Calculated properties

## m-zirconium oxide, carbon-for-oxygen substitution (C_O)
HSE06 results
remark: C_O(+6) may not be converged; shallow levels aren't counted
highest stable charge state: 6 e